beta-hafnium molybdate (C2/c), Hf_i defect by r2SCAN with HSE06 band edges → transition level ε(4+/3+) measured from the VBM 2.70 eV, transition level ε(4+/3+) measured down from the CBM 1.67 eV, transition level ε(3+/2+) measured from the VBM 2.74 eV, transition level ε(3+/2+) measured down from the CBM 1.64 eV, transition level ε(2+/+) measured from the VBM 3.22 eV, transition level ε(2+/+) measured down from the CBM 1.16 eV
gamma-InSe (R3m), In vacancy, site 3a at 0 0 0 by HSE06 (remark: further charges may be stable) → transition level ε(0/-) measured from the VBM 0.04 eV, transition level ε(0/-) measured down from the CBM 1.11 eV
a-Sc0.4O0.6, Na_i defect, ⟨…⟩ over sites by r2SCAN (remark: the same calculation in HSE06 failed its lab check; a learned potential made the glass) → transition level ε(+/0) measured from the VBM 3.94 eV
SrSF (Cmce), interstitial H by r2SCAN with HSE06 band edges → transition level ε(0/-) measured from the VBM 0.70 eV, transition level ε(0/-) measured down from the CBM 2.03 eV
monoclinic Cu2GaAlSe2S2 (C2), Si_Ga defect by HSE06 (remark: further charges may be stable) → transition level ε(+/-) measured from the VBM 1.97 eV, transition level ε(+/-) measured down from the CBM 0.20 eV
a-N0.5714Si0.4286, Pt_Si defect, ⟨…⟩ over sites by r2SCAN (remark: the same calculation in HSE06 failed its lab check in oxides; a learned potential made the glass) → transition level ε(+/0) measured from the VBM 0.04 eV, transition level ε(0/-) measured from the VBM 0.76 eV, transition level ε(-/2-) measured from the VBM 1.16 eV, transition level ε(2-/3-) measured from the VBM 2.39 eV, transition level ε(+/-) measured from the VBM 0.40 eV
orthorhombic CaGe2O5 (Pbam), Li_Ca defect by HSE06 (remark: further charges may be stable) → transition level ε(0/-) measured from the VBM 1.10 eV, transition level ε(0/-) measured down from the CBM 3.77 eV
CaGa2Se4 (I422), Se on Ga's site by HSE06 (remark: further charges may be stable) → transition level ε(-/3-) measured from the VBM 1.99 eV, transition level ε(-/3-) measured down from the CBM 0.64 eV
PrHo3S6 (P21/m), Pr vacancy by r2SCAN with HSE06 band edges (remark: further charges may be stable; 4f levels left out) → transition level ε(+/-) measured from the VBM 0.63 eV, transition level ε(+/-) measured down from the CBM 1.16 eV, transition level ε(-/3-) measured from the VBM 0.95 eV, transition level ε(-/3-) measured down from the CBM 0.84 eV
HZO (Pc), Ti_Hf-Sr_Hf complex, ordered alloy by HSE06 → transition level ε(2-/3-) measured from the VBM 4.23 eV, transition level ε(2-/3-) measured down from the CBM 1.35 eV, transition level ε(3-/4-) measured from the VBM 5.33 eV, transition level ε(3-/4-) measured down from the CBM 0.25 eV
orthorhombic CdBeSe2 (Pna2_1), Al_Be defect by r2SCAN with HSE06 band edges → transition level ε(+/0) measured from the VBM 2.78 eV, transition level ε(+/0) measured down from the CBM 0.03 eV
FeSi-type ruthenium monosilicide (P2_13), v_Ru defect by HSE06 → transition level ε(0/-) measured from the VBM 0.01 eV, transition level ε(0/-) measured down from the CBM 0.75 eV, transition level ε(-/2-) measured from the VBM 0.04 eV, transition level ε(-/2-) measured down from the CBM 0.72 eV
alpha-PbO2-type SnO2 (Pbcn), interstitial Li by r2SCAN with HSE06 band edges → transition level ε(+/0) measured from the VBM 3.11 eV, transition level ε(+/0) measured down from the CBM 0.02 eV
a-Si0.4N0.4O0.2, Gd_Si defect, ⟨…⟩ over sites by HSE06 (remark: this method failed its lab check in oxides; a learned potential made the glass) → transition level ε(0/-) measured from the VBM 0.79 eV, transition level ε(0/-) measured down from the CBM 3.89 eV
BaSr3F8 (Pm-3m), V on Sr's site by HSE06 → transition level ε(0/-) measured from the VBM 7.57 eV, transition level ε(0/-) measured down from the CBM 1.05 eV
orthorhombic CdSnAsP (I2_12_12_1), H_i defect by r2SCAN+rVV10 with HSE06 band edges → transition level ε(+/0) measured from the VBM 0.74 eV, transition level ε(+/0) measured down from the CBM 0.01 eV